Computed values

r2SCAN meta-GGA run on B1 Na1 S2 in R-3c, rhombohedral finished: shear modulus = 6.8 GPa, Young's modulus = 18.4 GPa, Poisson ratio = 0.36, density = 1.99 g/cm³, hydrostatic bulk modulus = 21.2 GPa, universal anisotropy index = 0.41
r2SCAN+U run on Cu1 K1 Nb3 O9 in Pnc2, orthorhombic finished: shear modulus = 77 GPa, Young's modulus = 195 GPa
r2SCAN meta-GGA run on Ag1 La2 Pt3 Si4 in P-4m2, tetragonal finished: shear modulus = 64.6 GPa, Young's modulus = 168 GPa, Poisson ratio = 0.30, density = 9.66 g/cm³, hydrostatic bulk modulus = 141 GPa, universal anisotropy index = 0.29
r2SCAN meta-GGA run on Ag2 Mg1 Sr2 in C2/m, monoclinic finished: shear modulus = 12.0 GPa, Young's modulus = 31.9 GPa, Poisson ratio = 0.32, density = 4.62 g/cm³, hydrostatic bulk modulus = 29.2 GPa, universal anisotropy index = 2.2
r2SCAN meta-GGA run on O12 Ru1 Y6 in R-3, rhombohedral finished: shear modulus = 63.7 GPa, Young's modulus = 168 GPa, Poisson ratio = 0.32, density = 5.38 g/cm³, hydrostatic bulk modulus = 153 GPa, universal anisotropy index = 0.39
r2SCAN+rVV10 run on Br1 Nd1 S1 in P21/c, monoclinic finished: shear modulus = 21.6 GPa, Young's modulus = 55.8 GPa, Poisson ratio = 0.29, density = 5.06 g/cm³, hydrostatic bulk modulus = 42.9 GPa, universal anisotropy index = 1.1 [measured: density = 5.1 g/cm³ (monoclinic, X-ray density)]
r2SCAN meta-GGA run on Gd3 O24 Y13 in P1, triclinic finished: shear modulus = 64.5 GPa, Young's modulus = 169 GPa, Poisson ratio = 0.31, density = 5.54 g/cm³, hydrostatic bulk modulus = 147 GPa, universal anisotropy index = 0.11
r2SCAN meta-GGA run on Bi3 F1 O14 Se5 in P21, monoclinic finished: shear modulus = 20 GPa, Young's modulus = 49 GPa
r2SCAN+rVV10 run on Cu1 P2 S6 V1 in P1, triclinic finished: shear modulus = 21.7 GPa, Young's modulus = 54.3 GPa, Poisson ratio = 0.25, density = 3.07 g/cm³, hydrostatic bulk modulus = 28.8 GPa, universal anisotropy index = 3.7
r2SCAN+rVV10 run on Cr1 Se4 Zr1 in P2/m, monoclinic finished: shear modulus = 19.9 GPa, Young's modulus = 51.3 GPa, Poisson ratio = 0.29, density = 5.58 g/cm³, hydrostatic bulk modulus = 37.2 GPa, universal anisotropy index = 2.0
r2SCAN+rVV10 run on Al1 Cu1 Te4 Zn2 in I-4, tetragonal finished: shear modulus = 26 GPa, Young's modulus = 68 GPa
r2SCAN meta-GGA run on Cu1 Ge4 Hf2 in Cmcm, orthorhombic finished: shear modulus = 80 GPa, Young's modulus = 199 GPa
r2SCAN meta-GGA run on Cu9Ga2Ge in P4/mmm finished: shear modulus = 52.8 GPa, Young's modulus = 141 GPa, Poisson ratio = 0.34, density = 8.88 g/cm³, hydrostatic bulk modulus = 147 GPa, universal anisotropy index = 1.1
r2SCAN+rVV10 run on Au1 I1 Te2 in Pmma, orthorhombic finished: shear modulus = 15.1 GPa, Young's modulus = 40.1 GPa, Poisson ratio = 0.33, density = 7.76 g/cm³, hydrostatic bulk modulus = 37.3 GPa, universal anisotropy index = 2.0
r2SCAN meta-GGA run on wilkmanite (Ni3Se4) in C2/m finished: shear modulus = 37.1 GPa, Young's modulus = 96.6 GPa, Poisson ratio = 0.30, density = 6.87 g/cm³, hydrostatic bulk modulus = 79.6 GPa, universal anisotropy index = 0.30 [measured: density = 6.96 g/cm³ (wilkmanite, X-ray density)]
r2SCAN+U run on hexagonal MnScO3 finished: shear modulus = 78.5 GPa, Young's modulus = 207 GPa, Poisson ratio = 0.32, density = 4.47 g/cm³, hydrostatic bulk modulus = 186 GPa, universal anisotropy index = 0.88 [measured: density = 4350 kg/m³, or 4.35 g/cm³]
r2SCAN meta-GGA run on Ba6PdAu in R-3 finished: shear modulus = 7.2 GPa, Young's modulus = 18.3 GPa, Poisson ratio = 0.27, density = 4.45 g/cm³, hydrostatic bulk modulus = 13.1 GPa, universal anisotropy index = 0.35
r2SCAN meta-GGA run on Co1 Ga1 Mn2 in Imm2, orthorhombic finished: shear modulus = 77.5 GPa, Young's modulus = 190 GPa, Poisson ratio = 0.23, density = 7.56 g/cm³, hydrostatic bulk modulus = 115 GPa, universal anisotropy index = 2.0
r2SCAN+rVV10 run on As1 Te2 Y3 in Immm, orthorhombic finished: shear modulus = 40.1 GPa, Young's modulus = 101 GPa, Poisson ratio = 0.26, density = 6.01 g/cm³, hydrostatic bulk modulus = 70.6 GPa, universal anisotropy index = 1.4
r2SCAN meta-GGA run on La1 Sn6 V6 in P6/mmm, hexagonal finished: shear modulus = 67.4 GPa, Young's modulus = 158 GPa, Poisson ratio = 0.17, density = 7.38 g/cm³, hydrostatic bulk modulus = 77.4 GPa, universal anisotropy index = 0.19
r2SCAN meta-GGA run on Au3 Hf1 in Pmmn, orthorhombic finished: shear modulus = 52.5 GPa, Young's modulus = 143 GPa, Poisson ratio = 0.36, density = 17.8 g/cm³, hydrostatic bulk modulus = 167 GPa, universal anisotropy index = 0.43
r2SCAN meta-GGA run on Al2 Ca1 Pt7 Sr2 in R-3m, rhombohedral finished: shear modulus = 56.3 GPa, Young's modulus = 147 GPa, Poisson ratio = 0.31, density = 12 g/cm³, hydrostatic bulk modulus = 129 GPa, universal anisotropy index = 0.27
r2SCAN meta-GGA run on Gd1 Lu1 O3 in Pnma, orthorhombic finished: shear modulus = 74.0 GPa, Young's modulus = 192 GPa, Poisson ratio = 0.30, density = 9.19 g/cm³, hydrostatic bulk modulus = 157 GPa, universal anisotropy index = 0.22
r2SCAN+rVV10 run on Ca1 La2 Sc1 Te4 in P2/m, monoclinic finished: shear modulus = 27.6 GPa, Young's modulus = 71.3 GPa, Poisson ratio = 0.29, density = 5.88 g/cm³, hydrostatic bulk modulus = 56.6 GPa, universal anisotropy index = 3.1